First-principles data

1. a-Hf0.43Si0.26Al0.25Zr0.06O1.875: r²SCAN+rVV10 (remark: a learned potential made the glass) volumetric mass density 6.037 g/cm3, tensile modulus 127.034 GPa, average coordination number of the cations 5.255, bond length (mean) 1.946 Å, E_form -3.390 eV atom⁻¹
2. Ga2TeSe in P63mc: r²SCAN+rVV10 ρ_calc 5.23 g/cm3, energy relative to competing phases 32 meV atom⁻¹, atomisation energy per atom 3.33 eV atom⁻¹
3. Hf3O5(O2) in P21/c: r²SCAN+rVV10 ρ_calc 9.67 g/cm3, energy relative to competing phases 80 meV atom⁻¹, atomisation energy per atom 7.40 eV atom⁻¹
4. Al3BN4 in Cm: r2SCAN meta-GGA ρ_calc 3.30 g/cm3